[PET-OMat-S (machine-learned potential)] orthorhombic YSc2GaN4 [Pmm2, #25]: unit cell volume (8 atoms) = 97.02 Å³
[DFT-PBEsol] trigonal NiPt2 [P-3m1, #164]: volume of the conventional unit cell = 41.19 Å³, number of formula units Z = 1